Simulation summary

[r2SCAN] trigonal Rb3KAg2H6 (P-3m1, No. 164): E_above_hull = 19 meV per atom, cohesive energy Ec = 2.07 eV per atom, volumetric mass density = 3.11 g/cc
[r2SCAN] orthorhombic CaGd2O4 (Pnma, No. 62), at 300 kelvin: median speed of heat-carrying phonons along the highest-κ direction = 1.9 km/s, median heat-carrier lifetime in the most thermally conductive direction = 2.1 ps
[r²SCAN+rVV10] trigonal SrMg5Bi4 (P-3m1, No. 164), at 300 kelvin: phonon thermal conductivity along the a axis = 1.3 W/m·K, κL,b = 1.3 W/m·K, κL along c = 1.3 W/m·K
[r2SCAN] triclinic KNaCuSi4O10 (P-1, No. 2), (01-1) facet, outermost layer half a layer of O, subsurface Si, O, half a layer of O and O: out-of-plane displacement of outer oxygen atoms (positive away from the slab centre) = -0.05 angstrom
[SG4] Hf2TiInC (P4/mmm): lowest Γ-point phonon frequency excluding acoustic modes (imaginary reported as negative) = 124.5 cm^-1
[r2SCAN] Ba2MgAu (P4/mmm): optical dielectric constant (real part, 633 nm) = 0.61, Im(ε) at 633 nm = 10
[r²SCAN+rVV10] amorphous B0.45Si0.32P0.23O1.89 (remark: a learned potential made the glass; the cells have voids): Cahill minimum lattice thermal conductivity at 300 K = 0.93 W/m·K, high-temperature limit of the Cahill-Pohl minimum thermal conductivity = 1.0 W/m·K, longitudinal sound velocity = 4.84 km/s, shear sound velocity = 2.84 km/s
[r2SCAN] monoclinic Cu3POSe3 (Cm, No. 8): G-modulus = 22.5 GPa, E = 58.9 GPa, Poisson's coefficient ν = 0.31, volumetric mass density = 5.22 g/cc, hydrostatic bulk modulus = 49.2 GPa, universal elastic anisotropy index = 1.7
[r2SCAN] Nd2MgTiO6 (P21/c), at 300 K: lattice thermal conductivity along the a axis within a single 100 nm grain = 3.4 W/m·K, b-axis κph within one 100 nm crystallite = 2.9 W/m·K, phonon thermal conductivity in the c direction inside one 100 nm grain = 3.5 W/m·K
[r2SCAN] tetragonal ScZn12 (I4/mmm, No. 139): phonon energy at which the cumulative resistivity at 77 K reaches 50% of its total = 9.8 meV
[HSE06+SOC] rhombohedral iridium trifluoride (R-3c, No. 167), hole carriers: S (300 K, doping 1e+18 cm⁻³) = 669 μV/K, S (300 K, doping 1e+19 cm⁻³) = 471 μV/K, S (300 K, doping 1e+20 cm⁻³) = 281 μV/K, S (300 K, doping 1e+21 cm⁻³) = 138 μV/K
[r2SCAN] cubic Sr6SnO8 (Fm-3m, No. 225): mean atomic volume = 17.4 A^3/atom